| Crystal | Symmetry | Case | Method | Remark | Result |
|---|---|---|---|---|---|
| Rb5TaTl2As4 | Pnma | - | r²SCAN+rVV10 | - | average Bader volume of Rb 29.6 Å3; average Bader volume of Ta 18.0 Å3; average Bader volume of Tl 38.6 Å3; average Bader volume of As 41.4 Å3 |
| double perovskite Ba2YBiO6 | - | - | r2SCAN | - | formation energy per atom -2.67 eV/atom |
| Al1 As2 K3 | P-1, triclinic | small hole polaron | r²SCAN+rVV10 | - | trapping energy E_trap 0.15 eV; level position above the VBM 0.47 eV; energy cost of the lattice distortion 0.32 eV |
| TbCu4Al8 | I4/mmm | (110) surface, ending in half a plane of Al over 2 Al and 2 Cu | r2SCAN | - | work function φ 4.37 eV |
| Ga2 O4 Sn1 | Ama2, orthorhombic | - | r2SCAN | signs depend on the cell's orientation | d33 coefficient for second-harmonic generation -5.28 pm/V; d31 coefficient for second-harmonic generation -1.84 pm/V; d32 coefficient for second-harmonic generation -0.56 pm/V |
| Ba1 O8 Pb1 Sc4 | F-43m, cubic | - | OFR2 | - | average volume per atom 14.5 Å^3/atom |
| YMg6Cu6 | Immm | - | r2SCAN | - | bare Drude plasma energy 4.71 eV; lowest bare plasma energy over all polarisations 4.27 eV; lowest plasmon energy 11.90 eV; plasmonic quality factor −ε1/ε2 at 633 nm 1.7; αs (opaque sample) 23 %; T_vis of a 10 nm film 41 % |
| junction between Ge and Si0.5Ge0.4375Sn0.0625, (001) orientation, at the in-plane lattice constant of Ge | - | - | HSE06 + SOC | - | conduction band offset Ec(Si0.5Ge0.4375Sn0.0625) − Ec(Ge) -0.240 eV; valence band offset Ev(Ge) − Ev(Si0.5Ge0.4375Sn0.0625) 0.289 eV; computed energy gap of Ge 0.716 eV; computed energy gap of Si0.5Ge0.4375Sn0.0625 0.765 eV |
| Ca1 I6 Sn2 | R-3m, rhombohedral | - | r²SCAN + SOC | - | r2SCAN Eg w/ SOC 2.00 eV |
| rubidium dysprosium sulfate | Pnna, orthorhombic | at 300 K | r2SCAN | - | median mean free path of heat-carrying phonons 17 nm; median group velocity vg of the heat carriers 2.0 km s⁻¹; median lifetime of heat-carrying phonons 8.1 ps |
| Ga3 La3 Ru2 | C2/m, monoclinic | - | r2SCAN | - | elastic constant C46 -0.1 GPa |
| SnO2 (101)/Rb2S (111) stack | - | - | r²SCAN+rVV10 | - | interfacial work of separation 0.470 J/m2; shortest interatomic distance across the interface 2.89 Å; interface dipole (ID) 2.52 eV |
| La3RuAl3Si2 | P-62m | - | r2SCAN | - | bare Drude plasma energy 2.75 eV; lowest bare plasma energy over all polarisations 2.56 eV; lowest plasmon energy 13.83 eV; αs (opaque sample) 50 %; T_vis of a 10 nm film 18 %; width of the energy range where the principal components of Re ε differ in sign 0.00 eV |
| F1 Ho1 Se1 | Pnma, orthorhombic | - | r2SCAN | - | mh* (∥ b) 0.27 mₑ; hole effective mass along [001] 1.2 mₑ; mh* along a 1.4 mₑ |
| calcium nitride hydride | P-3m1, trigonal | - | PET-MAD-S 1.6 (machine-learned potential) | - | formation energy per atom -0.85 eV/atom |
| Au5 Sc1 | P-62m, hexagonal | - | r2SCAN | - | electronic density of states at the Fermi level N(EF) 0.54 per eV per atom |